r2SCAN run on BeSeO3·H2O (space group P212121) finished: n_a = 1.617, n (E ∥ b) = 1.709, refractive index for polarisation parallel to the c-axis = 1.688
r2SCAN run on ThCr2Ge2 (space group I4/mmm, #139) finished: absorptive part ε_2 of the interband dielectric function averaged from 800 to 2500 nm = 14
r²SCAN+U run on CaMnF4 (space group P4/nbm, #125) finished: splitting between the top valence band and the next same-spin band = 0.00 eV
r²SCAN+rVV10 run on Cs6CdCl8 (space group Fm-3m) finished: electron band mass = 0.56 m0
r²SCAN+rVV10 run on CsNaY3(O2)F9 (space group P-6m2) finished: E_form = -3.79 eV atom⁻¹
PBEsol run on MnB2 (space group P6/mmm, #191), uniaxially strained by +1.2% along [0001] finished: unit-cell parameter a = 2.980 Å, cell parameter along the c axis = 2.916 Å, mass per unit volume = 5.668 g/cm³, mean nearest-neighbour distance = 1.899 Å, minimum first-shell distance around Mn = 2.255 Å, d_max from Mn to its first coordination shell = 2.255 Å; vs expt.: unstrained MnB2 (P6/mmm): a = 3.009, c = 3.039 Å, density = 5.3 g/cm³
PBEsol+DMFT run on ScRuPtSn (space group I-4m2, #119) finished: highest long-lived on-site d-electron moment in the paramagnetic (PM) phase = 0.053 μB, largest equal-time local magnetic moment of any d shell = 1.426 μB, mass enhancement m*/m = 1.079
r2SCAN run on Ba2SrIn2 (space group C2/m, #12) finished: ε_1 at 633 nm = -1.9, imaginary dielectric function ε_2(633 nm) = 13
r2SCAN run on VRh2Pt (space group Ama2, #40) finished: unscreened Drude plasma energy = 3.91 eV, smallest eigenvalue of the unscreened plasma frequency tensor = 3.84 eV, lowest plasmon excitation energy = 10.11 eV, total solar absorptance of an opaque surface = 31 %, visible light transmission (VLT) through a 10 nm film = 6 %, hyperbolic window width = 0.00 eV
HSE06 run on (21-34) ordered BaSe0.5S0.5 surface (space group R-3m, #166), terminated by Ba2SeS over Ba2SeS, from the bulk band edges finished: conduction band minimum below the vacuum level = 2.02 eV
r²SCAN+rVV10 with HSE06 band edges run on La3Au3Bi4 (space group I-43d), interstitial Au, in the growth that favours it most finished: formation energy at the VBM for charge state +1 = 0.23 eV, formation energy at the VBM for charge state 0 = 1.00 eV
PET-OMat-S (machine-learned potential) run on VMnFeAl (space group F-43m) (remark: without LO-TO splitting) finished: highest phonon wavenumber at q = 0 (without LO–TO splitting) = 371 1/cm
MACE-MPA-0 (machine-learned potential) run on Fe3Pt2Ni (space group C2/m) finished: lowest ω_opt(Γ) (< 0 if imaginary) = 66.05 1/cm
r2SCAN run on Na3Ag2SbO6 (space group C2/m, #12) finished: zz component of the Ag electric-field-gradient tensor in its principal axis system = 6.24 ×10²¹ V/m², η of the EFG at Ag = 0.91, zz component of the Sb electric-field-gradient tensor in its principal axis system = 8.70 ×10²¹ V/m², η of the EFG at Sb = 0.19, magnitude of C_Q(Sb) = 114 MHz, max. NQR freq. (Sb) = 34.0 MHz
r²SCAN with HSE06 band edges run on Cs5BiMo4O16 (space group C2/c, #15), V_Cs, 8f position, fractional coordinates 0.12, 0.19, 0.95, synthesis conditions most favouring the defect finished: formation energy at the VBM for charge state -1 = 2.55 eV
r2SCAN run on SrCaCr2O8 (space group I-4m2, #119) finished: rms vibrational amplitude of strontium in the c direction at 298 K = 0.074 Å, r.m.s. amplitude of thermal vibration of Sr transverse to the c-axis at T = 298 K = 0.102 Å, rms vibrational amplitude of calcium in the c direction at 298 K = 0.086 Å, r.m.s. amplitude of thermal vibration of Ca transverse to the c-axis at T = 298 K = 0.110 Å, rms vibrational amplitude of chromium in the c direction at 298 K = 0.073 Å, r.m.s. amplitude of thermal vibration of Cr transverse to the c-axis at T = 298 K = 0.100 Å
r²SCAN+U run on NaLi3Fe2Ti2(PO4)6 (space group R3, #146) finished: E_form = -2.59 eV atom⁻¹
SevenNet-0 (machine-learned potential) run on MgLuPdAg (space group F-43m) finished: lowest ω_opt(Γ) (< 0 if imaginary) = 67.46 1/cm
r²SCAN+rVV10 run on Ag8Hg7WSb8Se16 (space group P1, #1) finished: volume = 27.1 Å³/atom
r²SCAN+SOC run on Li2C2O4 (space group P21/c, #14), hole transport finished: Seebeck coefficient S at T = 300 K and doping concentration 1e+18 cm⁻³ = 808 μV K⁻¹, Seebeck coefficient S at T = 300 K and doping concentration 1e+19 cm⁻³ = 610 μV K⁻¹, Seebeck coefficient S at T = 300 K and doping concentration 1e+20 cm⁻³ = 411 μV K⁻¹, Seebeck coefficient S at T = 300 K and doping concentration 1e+21 cm⁻³ = 212 μV K⁻¹
r2SCAN run on K3NaZr2O6 (space group C2/m) finished: E_form = -2.75 eV atom⁻¹
r2SCAN run on Sr2Al6O11 (space group Pnnm) finished: K_0 = 123 GPa
PET-MAD-S 1.6 (machine-learned potential) run on In2GeS (space group I-42d) (remark: without LO-TO splitting) finished: highest phonon wavenumber at q = 0 (without LO–TO splitting) = 245 1/cm
HSE06 run on Aurivillius-phase SrBi2Ta2O9 (space group Cmc21, #36), Sr 3d5/2 photoelectron line finished: binding energy below the valence band edge = 129.36 eV